First-principles data

formula & symmetry & case & theory & coefficient of the T-linear term in the electronic heat capacity [mJ/(mol K²)] \\
\hline
hexagonal Ru$_{5}$Cu$_{3}$ & P-6m2 & - & PBEsol+DMFT & 15.128 \\
cubic IrRhZnAl & F-43m & - & PBEsol+DMFT & 2.480 \\
hexagonal Ru$_{2}$B$_{3}$ & P6$_{3}$/mmc & - & PBEsol+DMFT & 2.465 \\
cubic Ni$_{7}$Sn & Fm-3m & at 4.5 GPa & PBEsol+DMFT & 74.312 \\